We ran LAK on C49 ZrSi₂ and found that its density of states within about 0.4 eV of the Fermi energy is 0.248 states/eV per atom. We ran DFT (r2SCAN) on Al₇BN₈ [Cm, No. 8] and found that its maximum longitudinal piezoelectric modulus e is 1.39 C m⁻², its max. longitudinal piezo coefficient d is 4.2 pC/N, its maximum shear piezoelectric charge constant is 5.5 pC/N, its hydrostatic d coefficient magnitude is 0.9 pC/N, its longitudinal piezoelectric g constant maximised over direction is 46.0 mV m/N and its maximum k_t² is 5.2 %. We ran r2SCAN+rVV10 on EuYbI4 [P2/m] and found that its 5d orbital population per Eu atom (occupied states) is 1.3, its 4f orbital population per Eu atom (occupied states) is 7.0, its normalized first moment of the occupied Eu 4f projected density of states about the VBM is -0.53 eV, its 5d orbital population per Yb atom (occupied states) is 1.5, its 4f orbital population per Yb atom (occupied states) is 13.9 and its normalized first moment of the occupied Yb 4f projected density of states about the VBM is -0.08 eV. We ran DFT (r2SCAN) on InAu₃CuPd₅ [C2/m, No. 12] and found that its compression modulus is 162 GPa. When CuAg₂PTe₄ [I4̄, No. 82] is calculated with GW (G0W0@HSE06), the quasiparticle renormalization factor Z at the VBM is 0.75 and the Z_CBM is 0.76. When InLaGeN₂O₂ [P3m1, No. 156] is calculated with DFT-PBEsol, the formation enthalpy is -1.02 eV atom⁻¹. We ran r2SCAN+rVV10 on the point defect Agᵢ in BaB₄S₇ [Pmn2₁, No. 31] and found that its ΔV on adding one Ag atom is 25.0 Å3 and its net cell magnetic moment change ΔM for one added Ag atom is 0.00 μ_B. We ran DFT (r2SCAN) on BiGa₈As₇ [F4̄3m, No. 216] and found that its average on-site IFC (Ga) is 144 N/m, its average on-site IFC (Bi) is 190 N/m and its average on-site IFC (As) is 168 N/m. When the point defect Hᵢ in Bi₂WO₁₀Te₂ [C2/c, No. 15] is calculated with r2SCAN+rVV10 with HSE06 band edges (remark: further charges may be stable), the trap level E_t − E_v (-1/+1) is 3.14 eV and the trap depth E_c − E_t (-1/+1) is 0.77 eV. We ran DFT (r2SCAN) on Ga₄Au₃Ca₂Sb [P4̄m2, No. 115] and found that its distance between the nearest gold and gallium atoms is 2.48 Å, its distance between the nearest gallium and antimony atoms is 2.75 Å and its distance between the nearest calcium and gold atoms is 3.30 Å. We ran DFT (r2SCAN) on In₄Ag₂Sr₃ [C2/m, No. 12] and found that its intraband plasma frequency Ω_p is 3.3 eV, its square root of the mean-square Fermi velocity is 0.52 ×10⁶ m/s, its total DOS at the Fermi level (both spins) is 0.44 per eV per atom, its electron-phonon coupling parameter λ_ep is 0.34, its transport EPC parameter is 0.35 and its phonon energy at 50% of the integrated transport EPC strength λ_tr is 9.4 meV. We ran DFT (r2SCAN) on C14 Mg₂Lu [P6₃/mmc, No. 194] and found that its electron-phonon coupling parameter λ_ep is 0.32, its relative contribution of the three lowest phonon branches to λ is 17 %, its superconducting transition temperature is 0.00 K, its T_c (anisotropic) is 0.00 K, its electronic specific heat coefficient γ including electron-phonon enhancement is 7.4 mJ/(K² mol of formula units) and its total DOS at the Fermi level (both spins) is 0.79 per eV per atom. We ran HSE06 + SOC on electrons in AsTeSe₂ [P1, No. 1] and found that its (S²σ/τ)_max at room temperature is 7.7 ×10¹⁰ W/(m K² s), its (S²σ/τ)_max at T = 600 K is 23 ×10¹⁰ W/(m K² s) and its (S²σ/τ)_max at T = 900 K is 40 ×10¹⁰ W/(m K² s). When Pd₂O₃ [C2/m, No. 12] is calculated with hybrid DFT (HSE06), the maximum magnitude of the atomic-sphere moment μ(Pd) is 0.51 μ_B and the maximum magnitude of the atomic-sphere moment μ(O) is 0.12 μ_B. We ran DFT (r2SCAN) on BaTiAs₂O₈ [C2/m, No. 12] and found that its electron effective mass along b is 0.90 m_0 and its a-axis electron effective mass is 1.7 m_0. When Pd2InSn [P4/mmm] is calculated with hybrid DFT (HSE06), the lowest ω_opt(Γ) (< 0 if imaginary) is 74.77 cm^-1.